Computed values

CoIr3(101) surface [I4/mmm], terminated by Ir over Ir and Ir and, on the other side, terminated by Co over Ir / r2SCAN / surface energy γ̄ (mean of top and bottom surfaces) 2.97 J m-2 / average tensile surface stress (τ11 + τ22)/2 2.3 N/m